Computed values

[DFT-r2SCAN] Ca3Cu2Zn2P4 (P-3m1), (0001) surface: surface ionization energy = 3.71 eV